Simulation summary

r2SCAN+rVV10 predicts that IrNbSe4 in Pmn21, no. 31 has an electron effective mass parallel to the layers of 0.68 m_e, a density of states effective mass for electrons of 2.8 m_e, an effective density of states for electrons at T = 300 K of 1.2e+20 cm⁻³, a ΔE to next CB of 0.00 eV, a m_h* of 1.6 m_e and an in-plane hole effective mass m*_h,∥ of 1.8 m_e.